Within r2SCAN, Mg2Ni3Al in R-3m is found to have an average partial charge on magnesium by Bader partitioning of 1.58 e, an average partial charge on nickel by Bader partitioning of -1.52 e and an average partial charge on aluminum by Bader partitioning of 1.42 e. Within r2SCAN, BiScTeO6 in P-31c, trigonal is found to have an average partial charge on bismuth by Bader partitioning of 2.11 e, an average partial charge on scandium by Bader partitioning of 2.12 e, an average partial charge on tellurium by Bader partitioning of 3.43 e and an average partial charge on oxygen by Bader partitioning of -1.28 e. Within r2SCAN, Mo3CrB4 in Imm2, orthorhombic is found to have an average partial charge on molybdenum by Bader partitioning of 0.73 e, an average partial charge on chromium by Bader partitioning of 0.91 e and an average partial charge on boron by Bader partitioning of -0.77 e. Sr4CoSbO8 in Cmmm was studied in r2SCAN+U, where its average partial charge on strontium by Bader partitioning equals 1.60 e, its average partial charge on cobalt by Bader partitioning equals 1.74 e, its average partial charge on antimony by Bader partitioning equals 3.03 e and its average partial charge on oxygen by Bader partitioning equals -1.40 e. Within r2SCAN+rVV10, SrTeSe2 in Pm is found to have an average partial charge on strontium by Bader partitioning of 1.51 e, an average partial charge on tellurium by Bader partitioning of 0.28 e and an average partial charge on selenium by Bader partitioning of -0.90 e. Within r2SCAN, YScPdAg in P4mm is found to have an average partial charge on yttrium by Bader partitioning of 1.60 e, an average partial charge on scandium by Bader partitioning of 1.57 e, an average partial charge on palladium by Bader partitioning of -1.75 e and an average partial charge on silver by Bader partitioning of -1.42 e. CrPd12In3 in P4/mmm was studied in r2SCAN, where its average partial charge on chromium by Bader partitioning equals 1.04 e, its average partial charge on palladium by Bader partitioning equals -0.30 e and its average partial charge on indium by Bader partitioning equals 0.85 e. Within r2SCAN, Ca5In2Sn in I4/mcm is found to have an average partial charge on calcium by Bader partitioning of 1.31 e, an average partial charge on indium by Bader partitioning of -1.95 e and an average partial charge on tin by Bader partitioning of -2.65 e. Within r2SCAN, clinopyroxene MgGeO3 in C2/c is found to have an average partial charge on magnesium by Bader partitioning of 1.77 e, an average partial charge on germanium by Bader partitioning of 2.46 e and an average partial charge on oxygen by Bader partitioning of -1.41 e. Within r2SCAN+rVV10, Cs2Pt3Po4 in Fmmm is found to have an average partial charge on cesium by Bader partitioning of 0.77 e, an average partial charge on platinum by Bader partitioning of -0.56 e and an average partial charge on polonium by Bader partitioning of 0.04 e. Rb2UBr6 in P21/c, monoclinic was studied in r2SCAN+U, where its average partial charge on rubidium by Bader partitioning equals 0.87 e, its average partial charge on uranium by Bader partitioning equals 2.25 e and its average partial charge on bromine by Bader partitioning equals -0.67 e. PtTe4Cl in C2/m, monoclinic was studied in r2SCAN+rVV10, where its average partial charge on platinum by Bader partitioning equals -0.39 e, its average partial charge on tellurium by Bader partitioning equals 0.25 e and its average partial charge on chlorine by Bader partitioning equals -0.61 e. Within r2SCAN+rVV10, C13H13N5O in P-1, triclinic is found to have an average partial charge on carbon by Bader partitioning of 0.47 e, an average partial charge on hydrogen by Bader partitioning of 0.13 e, an average partial charge on oxygen by Bader partitioning of -1.16 e and an average partial charge on nitrogen by Bader partitioning of -1.31 e. Within r2SCAN, Li2CeMgSe4 in P2/m, monoclinic is found to have an average partial charge on lithium by Bader partitioning of 0.91 e, an average partial charge on cerium by Bader partitioning of 1.85 e, an average partial charge on magnesium by Bader partitioning of 1.68 e and an average partial charge on selenium by Bader partitioning of -1.34 e. Within r2SCAN, PdCuGa2 in P4/mmm, tetragonal is found to have an average partial charge on palladium by Bader partitioning of -0.58 e, an average partial charge on copper by Bader partitioning of -0.12 e and an average partial charge on gallium by Bader partitioning of 0.35 e. Within r2SCAN, Y2Co12Si7 in P-6 is found to have an average partial charge on yttrium by Bader partitioning of 1.72 e, an average partial charge on cobalt by Bader partitioning of -0.42 e and an average partial charge on silicon by Bader partitioning of 0.22 e.